Calculated properties

When SbTe₃ [Pmmm] is calculated with r2SCAN+rVV10, the field gradient Vzz (Sb) is -11.8 ×10²¹ V/m², the field gradient's asymmetry (Sb) is 0.23, the quadrupole coupling size (Sb) is 155 MHz and the highest NQR line (Sb) is 46.1 MHz.

When MgCe₂Rb₂S₆ [C2/m] is calculated with r2SCAN+rVV10, the field gradient Vzz (Mg) is -0.44 ×10²¹ V/m², the field gradient's asymmetry (Mg) is 0.51, the quadrupole coupling size (Mg) is 2.10 MHz and the highest NQR line (Mg) is 0.602 MHz.

We ran r2SCAN+rVV10 on Pt₄CaBa₂Sb₃ [P4̄m2] and found that its field gradient Vzz (Ba) is -4.47 ×10²¹ V/m², its field gradient's asymmetry (Ba) is 0.92, its quadrupole coupling size (Ba) is 25.5 MHz, its highest NQR line (Ba) is 14.4 MHz, its field gradient Vzz (Ca) is 3.52 ×10²¹ V/m² and its field gradient's asymmetry (Ca) is 0.00.

We ran r2SCAN on La6CmO12 [R-3] and found that its field gradient Vzz (La) is -17.3 ×10²¹ V/m², its field gradient's asymmetry (La) is 0.64, its quadrupole coupling size (La) is 86.2 MHz and its highest NQR line (La) is 17.7 MHz.

When Pu₂CuCaO₈ [Cmmm] is calculated with r2SCAN+U, the field gradient Vzz (Ca) is -5.86 ×10²¹ V/m², the field gradient's asymmetry (Ca) is 0.48, the quadrupole coupling size (Ca) is 5.78 MHz, the highest NQR line (Ca) is 1.21 MHz, the field gradient Vzz (Cu) is 17.8 ×10²¹ V/m² and the field gradient's asymmetry (Cu) is 0.17.

When Ga₂Pt₉W [P4/mmm] is calculated with r2SCAN, the field gradient Vzz (W) is 3.94 ×10²¹ V/m², the field gradient's asymmetry (W) is 0.00, the field gradient Vzz (Ga) is 0.76 ×10²¹ V/m², the field gradient's asymmetry (Ga) is 0.00, the quadrupole coupling size (Ga) is 3.13 MHz and the highest NQR line (Ga) is 1.56 MHz.

We ran r2SCAN on Al₄PdCoY₂ [Amm2] and found that its field gradient Vzz (Co) is -2.22 ×10²¹ V/m², its field gradient's asymmetry (Co) is 0.49, its quadrupole coupling size (Co) is 22.6 MHz, its highest NQR line (Co) is 4.72 MHz, its field gradient Vzz (Pd) is 2.32 ×10²¹ V/m² and its field gradient's asymmetry (Pd) is 0.29.

We ran r2SCAN on CuPt₃ [R3̄m] and found that its field gradient Vzz (Cu) is -2.47 ×10²¹ V/m², its field gradient's asymmetry (Cu) is 0.00, its quadrupole coupling size (Cu) is 13.1 MHz and its highest NQR line (Cu) is 6.57 MHz.

We ran r2SCAN on La2Ir3CuSn4 [P-4m2] and found that its field gradient Vzz (La) is 7.05 ×10²¹ V/m², its field gradient's asymmetry (La) is 0.55, its quadrupole coupling size (La) is 35.1 MHz, its highest NQR line (La) is 7.29 MHz, its field gradient Vzz (Cu) is 2.00 ×10²¹ V/m² and its field gradient's asymmetry (Cu) is 0.00.

We ran r2SCAN on AlAu₆Cu₂ [C2/m] and found that its field gradient Vzz (Cu) is -0.69 ×10²¹ V/m², its field gradient's asymmetry (Cu) is 0.37, its quadrupole coupling size (Cu) is 3.69 MHz, its highest NQR line (Cu) is 1.89 MHz, its field gradient Vzz (Al) is 1.42 ×10²¹ V/m² and its field gradient's asymmetry (Al) is 0.70.

We ran r2SCAN+rVV10 on BaTe [P6₃/mmc] and found that its field gradient Vzz (Ba) is -1.16 ×10²¹ V/m², its field gradient's asymmetry (Ba) is 0.00, its quadrupole coupling size (Ba) is 6.61 MHz, its highest NQR line (Ba) is 3.30 MHz, its field gradient Vzz (Te) is 2.76 ×10²¹ V/m² and its field gradient's asymmetry (Te) is 0.00.

We ran r2SCAN on AlTlO₂ [Fd3̄m] and found that its field gradient Vzz (Tl) is 0.00 ×10²¹ V/m², its field gradient Vzz (Al) is 0.00 ×10²¹ V/m², its field gradient Vzz (O) is 1.76 ×10²¹ V/m², its field gradient's asymmetry (O) is 0.00, its quadrupole coupling size (O) is 1.09 MHz and its highest NQR line (O) is 0.326 MHz.

We ran r2SCAN+rVV10 on C₁₃H₁₄N₂O₆S [P1̄] and found that its field gradient Vzz (S) is -1.86 ×10²¹ V/m², its field gradient's asymmetry (S) is 0.32, its quadrupole coupling size (S) is 3.13 MHz and its highest NQR line (S) is 1.59 MHz.

When Ni₃Ta₂Se₈ [Pbam] is calculated with r2SCAN, the field gradient Vzz (Ta) is -15.8 ×10²¹ V/m², the field gradient's asymmetry (Ta) is 0.24, the quadrupole coupling size (Ta) is 1213 MHz and the highest NQR line (Ta) is 258 MHz.

When LaSbTe [Pnma] is calculated with r2SCAN+rVV10, the field gradient Vzz (La) is -2.60 ×10²¹ V/m², the field gradient's asymmetry (La) is 0.64, the quadrupole coupling size (La) is 12.9 MHz, the highest NQR line (La) is 2.65 MHz, the field gradient Vzz (Sb) is -41.1 ×10²¹ V/m² and the field gradient's asymmetry (Sb) is 0.25.

When CuRh₂Zr [P4/mmm] is calculated with r2SCAN, the field gradient Vzz (Zr) is -0.62 ×10²¹ V/m², the field gradient's asymmetry (Zr) is 0.00, the quadrupole coupling size (Zr) is 2.65 MHz, the highest NQR line (Zr) is 0.795 MHz, the field gradient Vzz (Rh) is -7.94 ×10²¹ V/m² and the field gradient's asymmetry (Rh) is 0.02.

We ran r2SCAN on Ga₃V₄Nb₂N₃ [C2/c] and found that its field gradient Vzz (Nb) is 0.62 ×10²¹ V/m², its field gradient's asymmetry (Nb) is 0.91, its quadrupole coupling size (Nb) is 4.77 MHz and its highest NQR line (Nb) is 0.739 MHz.

We ran r2SCAN on Ru₂TbGe₂ [I4/mmm] and found that its field gradient Vzz (Ru) is 4.54 ×10²¹ V/m², its field gradient's asymmetry (Ru) is 0.00, its quadrupole coupling size (Ru) is 50.5 MHz, its highest NQR line (Ru) is 15.2 MHz, its field gradient Vzz (Ge) is 6.94 ×10²¹ V/m² and its field gradient's asymmetry (Ge) is 0.00.

We ran r2SCAN on Sn₅Al₂Sr₅ [C2/m] and found that its field gradient Vzz (Al) is 1.42 ×10²¹ V/m², its field gradient's asymmetry (Al) is 0.52, its quadrupole coupling size (Al) is 5.04 MHz and its highest NQR line (Al) is 1.44 MHz.

We ran r2SCAN+rVV10 on TaSrRbSe₄ [P2₁/m] and found that its field gradient Vzz (Rb) is 1.19 ×10²¹ V/m², its field gradient's asymmetry (Rb) is 0.79, its quadrupole coupling size (Rb) is 3.85 MHz, its highest NQR line (Rb) is 2.11 MHz, its field gradient Vzz (Sr) is 3.78 ×10²¹ V/m² and its field gradient's asymmetry (Sr) is 0.44.

We ran r2SCAN+U+rVV10 on Mn₂RbCs₂Cl₇ [I4/mmm] and found that its field gradient Vzz (Cs) is -0.52 ×10²¹ V/m², its field gradient's asymmetry (Cs) is 0.00, its quadrupole coupling size (Cs) is 0.043 MHz, its highest NQR line (Cs) is 0.009 MHz, its field gradient Vzz (Rb) is 0.34 ×10²¹ V/m² and its field gradient's asymmetry (Rb) is 0.00.

When In₂BaSb [P4mm] is calculated with r2SCAN+rVV10, the field gradient Vzz (Ba) is 1.19 ×10²¹ V/m², the field gradient's asymmetry (Ba) is 0.00, the quadrupole coupling size (Ba) is 6.77 MHz, the highest NQR line (Ba) is 3.39 MHz, the field gradient Vzz (In) is 5.33 ×10²¹ V/m² and the field gradient's asymmetry (In) is 0.01.

We ran r2SCAN on InMgSr [C2/m] and found that its field gradient Vzz (Sr) is 2.64 ×10²¹ V/m², its field gradient's asymmetry (Sr) is 0.54, its quadrupole coupling size (Sr) is 19.4 MHz, its highest NQR line (Sr) is 3.16 MHz, its field gradient Vzz (Mg) is 0.60 ×10²¹ V/m² and its field gradient's asymmetry (Mg) is 0.19.

When ScCoSn [Cmcm] is calculated with r2SCAN, the field gradient Vzz (Sc) is 1.21 ×10²¹ V/m², the field gradient's asymmetry (Sc) is 0.06, the quadrupole coupling size (Sc) is 6.44 MHz, the highest NQR line (Sc) is 1.38 MHz, the field gradient Vzz (Co) is -1.15 ×10²¹ V/m² and the field gradient's asymmetry (Co) is 0.36.